rhombohedral CeNH (R-3m, no. 166)
functional: r2SCAN+rVV10
unit cell volume (hexagonal axes, 18 atoms): 246.6 Å³

monoclinic Ba2LaTaO6 (C2/m, no. 12)
functional: CHGNet 0.3.0 (machine-learned potential)
unit cell volume: 332.0 Å³
number of atoms in the cell: 20

monoclinic Co3Ni3P2As4 (Cm, no. 8)
functional: MACE-MPA-0 (machine-learned potential)
cell volume V (24 atoms): 322.4 Å³

Ti3V2N5 (R-3m)
functional: PBEsol
unit cell volume (hexagonal axes, Z = 3): 268.6 Å³
volume per atom: 8.953 Å³

orthorhombic CsAu2F3 (Immm, no. 71)
functional: PET-MAD-S 1.6 (machine-learned potential)
cell volume V: 244.3 Å³
number of formula units Z: 2

Ba4Bi2Te (I4/mmm)
functional: r2SCAN
unit-cell volume (Z = 2): 735.7 Å³

orthorhombic Ba2CaS3 (Immm, no. 71)
functional: PET-OMAD-S (machine-learned potential)
unit cell volume: 344.8 Å³
number of atoms in the cell: 12

monoclinic CsKMgPb (P21/m, no. 11)
functional: r2SCAN
volume of the conventional unit cell: 354.6 Å³
number of formula units Z: 2